Compound & Symmetry & Method & Remark & Unit-cell volume [Å³] & Number of formula units Z & Volume per atom [Å³] \\
\hline
Mn$_3$Pt$_2$ & P4/mmm & PET-OMat-S (machine-learned potential) & not the ground state & 145.9 & 2 & 14.59 \\